cubic CaAuBi (1 1 0) [F-43m], outermost layer CaAuBi, subsurface CaAuBi by r2SCAN+rVV10 => azimuthally averaged tensile surface stress 0.9 N/m
SrAu2Sn2 [P4/nmm], (001) surface, ending in half a plane of Au over Sn by r2SCAN => azimuthally averaged tensile surface stress 0.8 N/m
orthorhombic Sr2Pt2Ge (1 0 0) [Fdd2], outermost layer half a layer of Ge, subsurface Sr by r2SCAN => azimuthally averaged tensile surface stress 1.3 N/m
orthorhombic EuSi6 (0 0 1) [Cmcm], outermost layer half a layer of Eu, subsurface Si by r2SCAN => azimuthally averaged tensile surface stress 2.7 N/m
orthorhombic ZrTi2N4 (0 0 1) [Cmcm], outermost layer half a layer of ZrN, subsurface N by r2SCAN => azimuthally averaged tensile surface stress -3.6 N/m
orthorhombic KV4O10 (0 1 1) [Cmcm], outermost layer V, subsurface 2 O, O, 3 O, 2 V, KO, O, V, O, O, O, O, V, O, KO, 2 V, 3 O, O, 2 O, V, V, 2 O, O and 3 O by r2SCAN => azimuthally averaged tensile surface stress 0.4 N/m
monoclinic Sr6Se5S (1 0 -1) [C2/m], outermost layer Sr6Se5S, subsurface Sr6Se5S by r2SCAN+rVV10 => azimuthally averaged tensile surface stress 0.8 N/m
B2 silver(I) fluoride (1 1 1), outermost layer half a layer of Ag, subsurface F by r2SCAN => azimuthally averaged tensile surface stress 0.2 N/m